ScAgCuSi [F-43m] by DFT-r2SCAN -> unit cell volume (Z = 4) 248.6 Å³, volume per atom 15.54 Å³
PdMg [R-3m] by PET-OMAD-S (machine-learned potential) -> cell volume V (hexagonal axes) 93.21 Å³, number of formula units Z 3
orthorhombic mercury monoxide by r²SCAN+D3(BJ) -> unit-cell volume (Z = 4) 129.8 Å³
NiZnGaBi [P3m1] by DFT (LDA) -> unit-cell volume 70.67 Å³, number of formula units Z 1
In2SnSTe2 [P3m1] by SevenNet-0 (machine-learned potential) -> unit cell volume (Z = 1) 176.3 Å³, volume per atom 29.38 Å³
BeSiB2As4 [I-4] by DFT-r2SCAN -> volume of the unit cell (16 atoms) 259.0 Å³
W5Cu [P4/mmm] by BEEF-vdW -> unit cell volume 93.40 Å³, number of formula units Z 1
K2Mn7Fe4O20(OH)2 [C2/m] by r²SCAN+U -> volume of the unit cell (Z = 2) 756.3 Å³
Ba2ZrPbO6 [Fm-3m] by TPSS -> cell volume (Z = 4) 618.8 Å³
La2InTe [P2/m] by DFT-PBEsol -> cell volume 132.5 Å³, number of atoms in the cell 4, volume per atom 33.12 Å³
hcp Pt [P63/mmc] by PET-OMat-S (machine-learned potential) -> volume of the conventional unit cell (2 atoms) 31.46 Å³, volume per atom 15.73 Å³
TiTaAl2 [I4/mmm] by DFT-PBEsol -> unit cell volume (Z = 2) 127.8 Å³
ScTiNi [Pnma] by PET-OMat-S (machine-learned potential) -> unit cell volume (Z = 4) 202.6 Å³
SiSn [C2] by SevenNet-0 (machine-learned potential) -> conventional cell volume 544.5 Å³, number of formula units Z 10, volume per atom 27.22 Å³
Rb4Ce3InSe8 [R-3m] by r²SCAN+rVV10 -> cell volume V (hexagonal axes) 1530 Å³, number of atoms in the cell 48, volume per atom 31.87 Å³
Ti3VC2N2 [Cmmm] by MACE-MPA-0 (machine-learned potential) -> unit cell volume 152.0 Å³, number of formula units Z 2
AlAsSiS [P3m1] by r²SCAN+D3(BJ) -> unit cell volume (4 atoms) 89.86 Å³
Mg3Nd [Fm-3m] by DFT-PBEsol -> unit cell volume (Z = 4) 400.9 Å³, volume per atom 25.06 Å³
AlBNP [P-6m2] by PBEsol+D3(BJ) -> unit cell volume 53.72 Å³, number of formula units Z 1
MgAuZn2 [Cmcm] by DFT-r2SCAN -> volume of the unit cell 277.9 Å³, number of formula units Z 4
GaAlS3 [Cc] by r²SCAN+D4 -> cell volume 429.0 Å³, number of formula units Z 4
alpha-hexaboron monoxide by DFT-PBEsol -> unit-cell volume (hexagonal axes, 42 atoms) 306.3 Å³
Tl2Ga2SSe3 [P3m1] by PBE+D3(BJ) -> cell volume (8 atoms) 213.0 Å³, volume per atom 26.62 Å³
NiIn2 [Fm-3m] by DFT-HSE06 -> cell volume V (Z = 4) 234.7 Å³, volume per atom 19.56 Å³